{"formula": "hexagonal sodium hexafluorohafnate(IV) (Na₂HfF₆)", "sg": "P6̄2m", "xc": "HSE06+BSE", "exciton binding energy (lowest direct state) [eV]": 2.459, "E_opt (first bright exciton) [eV]": 7.983, "refractive index n at 589 nm with electron-hole interaction": 1.589}
{"formula": "orthorhombic indium(II) sulfide (InS)", "sg": "Pnnm", "case": "under biaxial strain of -1.5% in the (010) plane", "xc": "DFT-r2SCAN", "softest optical mode frequency at q = 0 (negative if unstable) [cm^-1]": 42.05, "relative permittivity εr (electronic contribution, averaged over directions)": 8.079, "long-wavelength refractive index n∞ averaged over polarisation directions": 2.842}
{"formula": "tetragonal Ti₅Fe₄Au", "sg": "P4/mmm", "xc": "MACE-MPA-0 (machine-learned potential)", "enthalpy of formation [eV atom⁻¹]": -0.4}
{"formula": "Ca5Pd", "sg": "Pmma", "xc": "DFT-r2SCAN", "principal component of the electric field gradient at the palladium site [×10²¹ V/m²]": -3.54, "EFG asymmetry parameter η at the Pd site": 0.91, "abs(CQ) for Pd [MHz]": 56.4, "maximum palladium nuclear quadrupole resonance (NQR) frequency [MHz]": 15.1}